At the DFT-HSE06 level, AlCoNbLi (F-43m) shows a theoretical energy gap of 1.0 eV.